DFT results

r²SCAN+rVV10 gives SbOCl (space group Pnma) a volume of the conventional unit cell (Z = 4) of 274.8 Å³ and a volume per atom of 22.90 Å³.

HSE06 hybrid DFT predicts that BaYSi4N7 (space group P63mc) has a cell volume of 311.7 Å³ and a number of atoms in the cell of 26.

r²SCAN+rVV10 gives anhydrite (CaSO4) (space group Cmcm) a unit cell volume of 299.5 Å³ and a number of formula units Z of 4.

PET-OMat-S (machine-learned potential) gives Ti2TaPd3Ge3 (space group Amm2) a unit cell volume (18 atoms) of 286.9 Å³.

HISS gives YPt2Pd (space group P4/mmm) a unit-cell volume (4 atoms) of 68.18 Å³.

r2SCAN meta-GGA gives Cd4HgSTe4 (space group R3m) a volume of the conventional unit cell (hexagonal axes) of 996.2 Å³, a number of formula units Z of 3 and a volume per atom of 33.21 Å³.

vdW-DF-C09 gives Al4Te3Se3 (space group Cm) a unit cell volume of 591.8 Å³, a number of formula units Z of 2 and a volume per atom of 29.59 Å³.

r2SCAN meta-GGA predicts that CaCrMoO6 (space group Cm) has a unit cell volume of 263.0 Å³ and a number of atoms in the cell of 18.

r2SCAN meta-GGA gives Ca2IrPdP2 (space group Pmc21) a unit cell volume (12 atoms) of 235.2 Å³.

r2SCAN meta-GGA gives YSc4 (space group I4/mmm) a cell volume (10 atoms) of 269.7 Å³.

GFN1-xTB (tight binding) gives hcp Cu (space group P63/mmc) a unit-cell volume of 27.99 Å³ and a number of atoms in the cell of 2.

DFT (PBEsol) predicts that K2As2SnS6 (space group P-3) has a unit cell volume (Z = 1) of 278.2 Å³.

r2SCAN meta-GGA predicts that alpha-MoB2 (space group P6/mmm) has a cell volume V (3 atoms) of 26.22 Å³.

r²SCAN+rVV10 gives NaBa4Ta3O12 (space group Im-3m) a volume of the unit cell of 562.1 Å³ and a number of atoms in the cell of 40.

HSE06 hybrid DFT gives La3ZnAlS7 (space group P63) a unit cell volume of 557.0 Å³ and a number of atoms in the cell of 24.

DFT (PBE) predicts that β-Zr (space group Im-3m) has a volume of the conventional unit cell (2 atoms) of 45.76 Å³.